With TM, we obtain for Ba₂VO₃H (Immm) a magnetic moment of 0.0 μB/atom. Calculations on BaIn₂As₂ (P6₃/mmc) with HSE06+D3 yield a magnetic moment of 0.0 μB/atom.